Within GGA-PBEsol, Zn2Ni12CuAg intermetallic (space group Cmmm, orthorhombic) is found to have a unit cell volume of 355.3 Å³, a number of atoms in the cell of 32 and a volume per atom of 11.10 Å³.
Within N12, Al3GaN2As2 (space group Cmm2, orthorhombic) is found to have a cell volume (16 atoms) of 245.1 Å³.